First-principles data

Compound	Space group	Theory	Remark	Refractive index	Birefringence	measured
double perovskite Ca₂InNbO₆	-	HSEsol	of the electrons alone, at long wavelengths	2.03	0.0220	-
chalcopyrite zinc tin diphosphide	#122	DFT-HSE06	of the electrons alone, at long wavelengths	3.10	0.0149	-
scheelite-type barium molybdate(VI)	-	PBE0	of the electrons alone, at long wavelengths	1.79	0.00886	-
cubic potassium metatantalate	-	HSEsol, of the electrons alone, at long wavelengths	-	2.136	0.000	refractive index = 2.24 (cubic perovskite, single crystal, paraelectric phase)
calcite calcium carbonate	#167	RPBE	of the electrons alone, at long wavelengths	1.63	0.181	refractive index = 1.63 (average, white pigment), size of the birefringence = 0.172 (chalk pigment)
perovskite strontium metagermanate	-	revPBE+D3	of the electrons alone, at long wavelengths	2.26	0.000	-